## Co2GeNi2Si (space group #99)
SevenNet-l3i5 (machine-learned potential) results
C44: 55.31 GPa
Voigt-Reuss-Hill Poisson ratio ν_VRH: 0.390

## Sr2Sc2(B2O5)(BO3)2 (space group P-1)
r2SCAN results
E_f: -3.2 eV per atom

## GeO5Y2 (space group #14), conduction electrons
r2SCAN with spin–orbit coupling results
Seebeck coefficient at 600 K and a carrier concentration of 1e+18 cm⁻³: -495 uV/K
Seebeck coefficient at 600 K and a carrier concentration of 1e+19 cm⁻³: -300 uV/K
Seebeck coefficient at 600 K and a carrier concentration of 1e+20 cm⁻³: -126 uV/K

## CeS6Tl2U2 (space group #12)
r2SCAN+rVV10 results
EFG tensor eigenvalue Vzz for Tl: -5.78 ×10²¹ V/m²
Tl-site field-gradient asymmetry parameter: 0.02